Calculated properties

## Cu2Br3 (Imm2)
r2SCAN+rVV10 results
cell volume V (Z = 2): 244.0 Å³
volume per atom: 24.40 Å³

## Ag₂Pb₂Se₃ (C2/m)
PET-OMat-S (machine-learned potential) results
cell volume V: 405.3 Å³
number of atoms in the cell: 14

## S₂SeY₄ (R-3m)
vdW-DF3-opt1 results
cell volume V (hexagonal axes): 492.5 Å³
number of atoms in the cell: 21

## Ce₃Ga₃Ge₂O₁₀S₃ (P-62c)
r2SCAN+D3 results
cell volume V (42 atoms): 649.3 Å³
volume per atom: 15.46 Å³

## CIr (P6₃/mmc)
r²SCAN results
cell volume V: 40.57 Å³
number of atoms in the cell: 4

## Ti3Pd3Ge2Si (P-62m)
r²SCAN results
cell volume V (Z = 1): 137.0 Å³

## Br₄CuFe (Cmmm)
PBE results
cell volume V: 317.7 Å³
number of atoms in the cell: 12
volume per atom: 26.47 Å³

## Cl₆CsSbXe (F-43m)
r²SCAN results
cell volume V: 1635 Å³
number of atoms in the cell: 36
volume per atom: 45.42 Å³

## Al₂AuPdTa₂ (C2/m)
r²SCAN results
cell volume V: 190.1 Å³
number of atoms in the cell: 12

## La₂NiO₆Zn (R-3)
r2SCAN+U results
cell volume V (hexagonal axes, Z = 3): 345.3 Å³
volume per atom: 11.51 Å³

## C₂PdRb₂ (Pbcn)
r2SCAN+rVV10 results
cell volume V (20 atoms): 518.6 Å³

## Fe₂O₅Sr₃ (Immm)
r2SCAN+rVV10 results
cell volume V: 285.4 Å³
number of formula units Z: 2

## LuNa₃P₆S₁₈Y₂ (P1)
r2SCAN+rVV10 results
cell volume V (30 atoms): 692.1 Å³

## CoCu₁₁ (C2/m)
PET-OMat-S (machine-learned potential) results
cell volume V (24 atoms): 280.7 Å³

## Fe₆NNi₂ (I4/mmm)
PBE results
cell volume V: 196.7 Å³
number of formula units Z: 2

## simple cubic Si
SCC-DFTB (tight binding) results
cell volume V (1 atom): 16.94 Å³
volume per atom: 16.94 Å³

## Co₉HoIn₂ (P4/mbm)
PBE results
cell volume V: 327.8 Å³
number of atoms in the cell: 24

## SrYAu2Cu2 (P-3m1)
LDA results
cell volume V: 122.9 Å³
number of atoms in the cell: 6

## C₁₆H₁₂CoN₆S₂ (C2/c)
r2SCAN+rVV10 results
cell volume V (Z = 4): 1643 Å³
volume per atom: 11.10 Å³

## Ta2MoO7 (Pnna)
r2SCAN+U+rVV10 results
cell volume V: 471.6 Å³
number of atoms in the cell: 40

## rock-salt CaS
HSE06 results
cell volume V (Z = 4): 184.8 Å³
volume per atom: 23.10 Å³

## HfIn₂Si₂Zr (P-3m1)
SevenNet-l3i5 (machine-learned potential) results
cell volume V: 121.3 Å³
number of formula units Z: 1

## Au₂MnSn₃ (C222₁)
r²SCAN results
cell volume V: 538.6 Å³
number of atoms in the cell: 24

## Ge₂HfSi₄Ta₂ (C222)
r2SCAN+SOC results
cell volume V (18 atoms): 276.9 Å³
volume per atom: 15.38 Å³